Simulation summary

At the r2SCAN+U level, BaMnF<sub>6</sub> (R-3) shows a hole effective mass in the ab plane of 5.2 mₑ and an effective hole mass along the crystallographic c axis of 5.4 mₑ.
According to r2SCAN, orthorhombic TlNO<sub>3</sub> has a hole effective mass along the b axis of 2.0 mₑ, an effective hole mass along the crystallographic c axis of 5.5 mₑ and a hole effective mass along a of 8.1 mₑ.
According to r2SCAN+rVV10, Ag<sub>2</sub>SeBr<sub>8</sub> (P-1) has an effective mass of holes at 3° to the a-axis of 0.90 mₑ, a hole effective mass along a direction 18° from [011] of 2.2 mₑ and a hole effective mass along a direction 8° from [01−1] of 5.5 mₑ.
At the r2SCAN level, Rb<sub>4</sub>MgF<sub>6</sub> (R-3c) shows a hole effective mass in the ab plane of 31 mₑ and an effective hole mass along the crystallographic c axis of 13 mₑ.
At the r2SCAN+rVV10 level, MnFeTe<sub>2</sub> (P-4m2) shows a hole effective mass in the ab plane of 2.2 mₑ and an effective hole mass along the crystallographic c axis of 8.3 mₑ.
According to r2SCAN+rVV10, Ca<sub>6</sub>PN<sub>2</sub>I<sub>3</sub> (C2/m) has a valence-band hole effective mass at an angle of 18° to c of 8.6 mₑ, a hole effective mass along the b axis of 12 mₑ and a m<sub>h</sub> at 18° to the (100) plane normal of 12 mₑ.
According to r2SCAN, Li<sub>2</sub>CaNb<sub>2</sub>O<sub>7</sub> (Imm2) has a hole effective mass along a of 1.1 mₑ, an effective hole mass along the crystallographic c axis of 4.7 mₑ and a hole effective mass along the b axis of 17 mₑ.
According to r2SCAN, RbReO<sub>4</sub> (I4<sub>1</sub>/a) has a hole effective mass in the ab plane of 9.2 mₑ and an effective hole mass along the crystallographic c axis of 14 mₑ.
At the r2SCAN+rVV10 level, Rb₃Sc₃Se₈U (No. 166) shows a hole effective mass in the ab plane of 0.79 mₑ and an effective hole mass along the crystallographic c axis of 21 mₑ.
At the r2SCAN+rVV10 level, Hf(SeO<sub>3</sub>)<sub>2</sub> (R3) shows a hole effective mass in the ab plane of 1.9 mₑ and an effective hole mass along the crystallographic c axis of 1.0 mₑ.
At the r2SCAN+rVV10 level, CsPdScCl<sub>6</sub> (P312) shows a hole effective mass in the ab plane of 8.8 mₑ and an effective hole mass along the crystallographic c axis of 19 mₑ.
At the r2SCAN level, Nd<sub>4</sub>FeOS<sub>6</sub> (P6<sub>3</sub>mc) shows a hole effective mass in the ab plane of 38 mₑ and an effective hole mass along the crystallographic c axis of 7.1 mₑ.
According to r2SCAN, Pb<sub>5</sub>Ga<sub>3</sub>F<sub>19</sub> (I4cm) has an effective hole mass along the crystallographic c axis of 2.9 mₑ.
According to r2SCAN+rVV10, Ag<sub>4</sub>Br<sub>3</sub>Cl (Pmmn) has a hole effective mass along a of 0.40 mₑ, an effective hole mass along the crystallographic c axis of 3.6 mₑ and a hole effective mass along the b axis of 5.9 mₑ.
According to r2SCAN+rVV10, Bi<sub>2</sub>SnTe<sub>4</sub> (R-3m) has a hole effective mass in the ab plane of 0.23 mₑ and an effective hole mass along the crystallographic c axis of 0.22 mₑ.
According to r2SCAN+U+rVV10, MnOCl (P2<sub>1</sub>/m) has a hole effective mass along a direction 21° from [10−1] of 0.98 mₑ, a hole effective mass along the b axis of 3.0 mₑ and a hole effective mass along a direction 22° from [101] of 18 mₑ.